Q: What does r2SCAN give for Sr6MgRu2O12 (C2/m)?
A: The mean Bader effective charge QB of Sr is 1.60 e, the mean Bader effective charge QB of Mg is 1.75 e, the mean Bader effective charge QB of Ru is 2.09 e and the mean Bader effective charge QB of O is -1.29 e.

Task: estimate the r2SCAN result for Mn3NiPt4 (I4/mmm).
Answer: mean Bader effective charge QB of Mn 0.97 e, mean Bader effective charge QB of Ni 0.33 e and mean Bader effective charge QB of Pt -0.81 e

Q: What does r2SCAN give for Mg2Ir2Si3 (C2/m)?
A: The mean Bader effective charge QB of Mg is 1.62 e, the mean Bader effective charge QB of Ir is -2.43 e and the mean Bader effective charge QB of Si is 0.54 e.

Task: estimate the r2SCAN result for Pd12Cu6Al (R-3).
Answer: mean Bader effective charge QB of Pd -0.28 e, mean Bader effective charge QB of Cu 0.25 e and mean Bader effective charge QB of Al 1.85 e

Task: estimate the r2SCAN result for BaSr2WN4 (Pbca).
Answer: mean Bader effective charge QB of Ba 1.43 e, mean Bader effective charge QB of Sr 1.50 e, mean Bader effective charge QB of W 2.25 e and mean Bader effective charge QB of N -1.67 e

Q: What does r2SCAN give for W3CoB3 (Cmcm)?
A: The mean Bader effective charge QB of W is 0.88 e, the mean Bader effective charge QB of Co is -0.26 e and the mean Bader effective charge QB of B is -0.79 e.

Task: estimate the r2SCAN result for RbCaPO4 (P21/m).
Answer: mean Bader effective charge QB of Rb 0.89 e, mean Bader effective charge QB of Ca 1.63 e, mean Bader effective charge QB of P 3.84 e and mean Bader effective charge QB of O -1.59 e

Q: What does r2SCAN+rVV10 give for Cs2PuSe3 (C2/c)?
A: The mean Bader effective charge QB of Cs is 0.80 e, the mean Bader effective charge QB of Pu is 1.75 e and the mean Bader effective charge QB of Se is -1.12 e.

Task: estimate the r2SCAN+rVV10 result for C7H15BF3N3O3S (P-1).
Answer: mean Bader effective charge QB of F -0.68 e

Task: estimate the r2SCAN result for Mn2GeTe2F2 (P-4m2).
Answer: mean Bader effective charge QB of Mn 1.36 e, mean Bader effective charge QB of Ge 0.41 e, mean Bader effective charge QB of Te -0.71 e and mean Bader effective charge QB of F -0.86 e

Q: What does r2SCAN give for Nb6InGa (R-3)?
A: The mean Bader effective charge QB of Nb is 0.27 e, the mean Bader effective charge QB of In is -0.83 e and the mean Bader effective charge QB of Ga is -0.82 e.

Task: estimate the r2SCAN result for BaLaZnRuO6 (P1).
Answer: mean Bader effective charge QB of Ba 1.58 e, mean Bader effective charge QB of La 2.17 e, mean Bader effective charge QB of Zn 1.40 e, mean Bader effective charge QB of Ru 2.06 e and mean Bader effective charge QB of O -1.20 e

Q: What does r2SCAN give for UNi2Sn (Fm-3m)?
A: The mean Bader effective charge QB of U is 1.29 e, the mean Bader effective charge QB of Ni is -0.56 e and the mean Bader effective charge QB of Sn is -0.17 e.

Q: What does r2SCAN+U give for Ba2Np2O7 (Imma)?
A: The mean Bader effective charge QB of Ba is 1.61 e, the mean Bader effective charge QB of Np is 2.70 e and the mean Bader effective charge QB of O is -1.23 e.

Task: estimate the r2SCAN result for PtCuAgAu (P4mm).
Answer: mean Bader effective charge QB of Pt -0.38 e, mean Bader effective charge QB of Cu 0.40 e, mean Bader effective charge QB of Ag 0.23 e and mean Bader effective charge QB of Au -0.25 e

Q: What does r2SCAN give for Eu2(AsO4)(CO3) (P-1)?
A: The mean Bader effective charge QB of Eu is 1.98 e, the mean Bader effective charge QB of C is 2.37 e, the mean Bader effective charge QB of As is 2.81 e and the mean Bader effective charge QB of O is -1.31 e.